First-principles data

## B2 BeCo
DFT-r2SCAN results
Re(ε) at 633 nm: -0.46
imaginary part of the dielectric constant at a wavelength of 633 nm: 17

## In<sub>2</sub>Pd<sub>2</sub>Ca<sub>3</sub> in Pbcm
DFT-r2SCAN results
volume: 25.1 Å³/atom